Simulation summary

According to DD-RSH-CAM, thortveitite (scandium disilicate) [C2/m] has a computed minimum direct energy gap less the fundamental gap with the dielectric-dependent range-separated hybrid DD-RSH-CAM of 0.09 eV.